Computed values

* C$_6$H$_{10}$CdCl$_4$N$_2$ in P2$_1$/c, n-type carriers: HSE06 with spin–orbit coupling Seebeck coefficient at 900 K (doping 1e+18 per cm³) -628 μV/K, Seebeck coefficient at 900 K (doping 1e+19 per cm³) -430 μV/K, Seebeck coefficient at 900 K (doping 1e+20 per cm³) -234 μV/K, Seebeck coefficient at 900 K (doping 1e+21 per cm³) -54 μV/K
* Th$_2$N$_2$Te in I4/mmm, n-type carriers: r²SCAN with spin–orbit coupling Seebeck coefficient at 900 K (doping 1e+18 per cm³) -815 μV/K, Seebeck coefficient at 900 K (doping 1e+19 per cm³) -616 μV/K, Seebeck coefficient at 900 K (doping 1e+20 per cm³) -418 μV/K, Seebeck coefficient at 900 K (doping 1e+21 per cm³) -221 μV/K
* Sr$_4$LaO$_{10}$B$_3$ in Cm, n-type carriers: HSE06 with spin–orbit coupling Seebeck coefficient at 900 K (doping 1e+18 per cm³) -567 μV/K, Seebeck coefficient at 900 K (doping 1e+19 per cm³) -370 μV/K, Seebeck coefficient at 900 K (doping 1e+20 per cm³) -185 μV/K, Seebeck coefficient at 900 K (doping 1e+21 per cm³) -58 μV/K
* InAuS$_2$ in P6$_3$/mmc, n-type carriers: r²SCAN with spin–orbit coupling Seebeck coefficient at 900 K (doping 1e+18 per cm³) -534 μV/K, Seebeck coefficient at 900 K (doping 1e+19 per cm³) -344 μV/K, Seebeck coefficient at 900 K (doping 1e+20 per cm³) -187 μV/K
* Sb4Te3Se3 in Cm, electrons: r²SCAN with spin–orbit coupling (remark: The undoped crystal's own electrons and holes change the coefficient by 10 μV/K or more up to 10¹⁸ per cm³ at 300 K, up to 10¹⁹ at 600 K and up to 10¹⁹ at 900 K, and the second set's often at heavier doping and lower temperature too. Those values, of which some even have their sign reversed, hang on the gap, and on giving electrons and holes the same relaxation time. r2SCAN usually makes a gap too narrow. HSE06 gives these bands a gap of 0.06 eV) Seebeck coefficient at 900 K (doping 1e+18 per cm³) 29 μV/K, Seebeck coefficient at 900 K (doping 1e+19 per cm³) -44 μV/K, Seebeck coefficient at 900 K (doping 1e+20 per cm³) -156 μV/K
* PbCdCa in P$\bar{6}$2m, holes: HSE06 with spin–orbit coupling Seebeck coefficient at 900 K (doping 1e+18 per cm³) -58 μV/K, Seebeck coefficient at 900 K (doping 1e+19 per cm³) -58 μV/K, Seebeck coefficient at 900 K (doping 1e+20 per cm³) -59 μV/K, Seebeck coefficient at 900 K (doping 1e+21 per cm³) -14 μV/K
* KSmTe2 in R-3m, electrons: r²SCAN with spin–orbit coupling Seebeck coefficient at 900 K (doping 1e+18 per cm³) -675 μV/K, Seebeck coefficient at 900 K (doping 1e+19 per cm³) -480 μV/K, Seebeck coefficient at 900 K (doping 1e+20 per cm³) -285 μV/K, Seebeck coefficient at 900 K (doping 1e+21 per cm³) -117 μV/K
* Ba$_2$GeS$_4$ in P2$_1$/m, holes: r²SCAN with spin–orbit coupling Seebeck coefficient at 900 K (doping 1e+18 per cm³) 696 μV/K, Seebeck coefficient at 900 K (doping 1e+19 per cm³) 498 μV/K, Seebeck coefficient at 900 K (doping 1e+20 per cm³) 301 μV/K, Seebeck coefficient at 900 K (doping 1e+21 per cm³) 119 μV/K
* La$_3$ONSe$_2$ in C2/m, n-type carriers: HSE06 with spin–orbit coupling Seebeck coefficient at 900 K (doping 1e+18 per cm³) -678 μV/K, Seebeck coefficient at 900 K (doping 1e+19 per cm³) -480 μV/K, Seebeck coefficient at 900 K (doping 1e+20 per cm³) -288 μV/K, Seebeck coefficient at 900 K (doping 1e+21 per cm³) -127 μV/K
* Sr$_2$CaB$_2$O$_6$ in C2/m, holes: HSE06 with spin–orbit coupling Seebeck coefficient at 900 K (doping 1e+18 per cm³) 764 μV/K, Seebeck coefficient at 900 K (doping 1e+19 per cm³) 566 μV/K, Seebeck coefficient at 900 K (doping 1e+20 per cm³) 368 μV/K, Seebeck coefficient at 900 K (doping 1e+21 per cm³) 179 μV/K
* ordered Cs$_{0.5}$Li$_{0.5}$F in C2/c, n-type carriers: HSE06 with spin–orbit coupling Seebeck coefficient at 900 K (doping 1e+18 per cm³) -548 μV/K, Seebeck coefficient at 900 K (doping 1e+19 per cm³) -352 μV/K, Seebeck coefficient at 900 K (doping 1e+20 per cm³) -169 μV/K
* Ca2CdP2 in Cmc21, electrons: HSE06 with spin–orbit coupling Seebeck coefficient at 900 K (doping 1e+18 per cm³) -657 μV/K, Seebeck coefficient at 900 K (doping 1e+19 per cm³) -459 μV/K, Seebeck coefficient at 900 K (doping 1e+20 per cm³) -269 μV/K, Seebeck coefficient at 900 K (doping 1e+21 per cm³) -111 μV/K
* PdCaP$_2$O$_7$ in Imma, n-type carriers: HSE06 with spin–orbit coupling Seebeck coefficient at 900 K (doping 1e+18 per cm³) -766 μV/K, Seebeck coefficient at 900 K (doping 1e+19 per cm³) -567 μV/K, Seebeck coefficient at 900 K (doping 1e+20 per cm³) -369 μV/K, Seebeck coefficient at 900 K (doping 1e+21 per cm³) -167 μV/K
* hexagonal strontium monoaluminate in P6$_3$, holes: r²SCAN with spin–orbit coupling Seebeck coefficient at 900 K (doping 1e+18 per cm³) 800 μV/K, Seebeck coefficient at 900 K (doping 1e+19 per cm³) 602 μV/K, Seebeck coefficient at 900 K (doping 1e+20 per cm³) 404 μV/K, Seebeck coefficient at 900 K (doping 1e+21 per cm³) 209 μV/K
* AlAsO4 in I-4, holes: r²SCAN with spin–orbit coupling (remark: The holes are so heavy that they may hop rather than move in bands, which the calculation assumes) Seebeck coefficient at 900 K (doping 1e+18 per cm³) 943 μV/K, Seebeck coefficient at 900 K (doping 1e+19 per cm³) 745 μV/K, Seebeck coefficient at 900 K (doping 1e+20 per cm³) 546 μV/K, Seebeck coefficient at 900 K (doping 1e+21 per cm³) 347 μV/K
* TiFe4Si3 in P4/mmm, holes: HSE06 with spin–orbit coupling Seebeck coefficient at 900 K (doping 1e+18 per cm³) 604 μV/K, Seebeck coefficient at 900 K (doping 1e+19 per cm³) 468 μV/K, Seebeck coefficient at 900 K (doping 1e+20 per cm³) 276 μV/K
* ThCuPO in P4/nmm, electrons: r²SCAN with spin–orbit coupling (remark: The undoped crystal's own electrons and holes change the coefficient by 10 μV/K or more up to 10²⁰ per cm³ at 300 K, up to 10²⁰ at 600 K and up to 10²⁰ at 900 K, and the second set's often at heavier doping and lower temperature too. Those values, of which some even have their sign reversed, hang on the overlap, and on giving electrons and holes the same relaxation time. r2SCAN can close a real gap) Seebeck coefficient at 900 K (doping 1e+18 per cm³) 3 μV/K, Seebeck coefficient at 900 K (doping 1e+20 per cm³) -30 μV/K, Seebeck coefficient at 900 K (doping 1e+21 per cm³) -54 μV/K
* BaHfN2 in P4/nmm, electrons: r²SCAN with spin–orbit coupling Seebeck coefficient at 900 K (doping 1e+18 per cm³) -580 μV/K, Seebeck coefficient at 900 K (doping 1e+19 per cm³) -382 μV/K, Seebeck coefficient at 900 K (doping 1e+20 per cm³) -194 μV/K, Seebeck coefficient at 900 K (doping 1e+21 per cm³) -86 μV/K
* AuInGeS3 in Cmcm, electrons: HSE06 with spin–orbit coupling Seebeck coefficient at 900 K (doping 1e+18 per cm³) -579 μV/K, Seebeck coefficient at 900 K (doping 1e+19 per cm³) -384 μV/K, Seebeck coefficient at 900 K (doping 1e+20 per cm³) -210 μV/K, Seebeck coefficient at 900 K (doping 1e+21 per cm³) -106 μV/K
* orthorhombic caustic soda, n-type carriers: r²SCAN with spin–orbit coupling Seebeck coefficient at 900 K (doping 1e+18 per cm³) -550 μV/K, Seebeck coefficient at 900 K (doping 1e+19 per cm³) -353 μV/K, Seebeck coefficient at 900 K (doping 1e+20 per cm³) -169 μV/K
* molybdic anhydride in Pna2$_1$, holes: HSE06 with spin–orbit coupling Seebeck coefficient at 900 K (doping 1e+18 per cm³) 872 μV/K, Seebeck coefficient at 900 K (doping 1e+19 per cm³) 674 μV/K, Seebeck coefficient at 900 K (doping 1e+20 per cm³) 476 μV/K, Seebeck coefficient at 900 K (doping 1e+21 per cm³) 277 μV/K